Calculated properties

Compound, Symmetry, Case, Functional, Mean linear thermal expansion coefficient at 300 K [10⁻⁶/K], Mean Grüneisen parameter at 300 K, Heat capacity at constant pressure at 300 K [J/(mol K)], Entropy at 298.15 K [J/(mol K)]
zinc-blende BeSe, F-43m, at 8 GPa, DFT (LDA), 4.222, 0.710, 37.28, 40.18